Computed values

Formula, System, Method, Electronic density of states near the Fermi level (within about 0.2 eV) [states/eV per atom], Strain energy per atom [meV atom⁻¹], Applied uniaxial stress (σ > 0 for tension) [GPa]
ThCr2Si2-type SrRh₂As₂, +2.4% [001] uniaxial strain, PBEsol, 0.557, 1.508, 1.224